Calculated properties

r2SCAN+rVV10 gives CuGaSnS4 [I-4, tetragonal] a cell volume of 301.1 Å³ and a number of atoms in the cell of 14.

PET-OMAD-S (machine-learned potential) predicts that orthorhombic zinc silicon nitride [Pna2_1, orthorhombic] has a unit-cell volume (Z = 4) of 164.3 Å³.

DFT-PBEsol predicts that CrTlF6 [R-3] has a cell volume V (hexagonal axes) of 381.7 Å³ and a number of formula units Z of 3.

PET-OMat-S (machine-learned potential) gives BaFeO3 [Pm-3m, cubic] a unit-cell volume of 65.30 Å³, a number of formula units Z of 1 and a volume per atom of 13.06 Å³.